Computed values

Q: What does PBE+D3(BJ) give for Ag2Ga2Se3Te [P3m1]?
A: The conventional cell volume is 195.2 Å³ and the number of atoms in the cell is 8.

Task: estimate the DFT-HSE06 result for CsK2BiO3 [P2_13].
Answer: volume of the conventional unit cell 652.4 Å³, number of atoms in the cell 28 and volume per atom 23.30 Å³

Task: estimate the PBEsol+D3(BJ) result for BaSrSbBr [R3m].
Answer: unit cell volume (hexagonal axes) 428.6 Å³, number of formula units Z 3 and volume per atom 35.72 Å³

Q: What does SevenNet-l3i5 (machine-learned potential) give for GdScCu4 [Pnnm]?
A: The volume of the conventional unit cell (24 atoms) is 406.4 Å³ and the volume per atom is 16.93 Å³.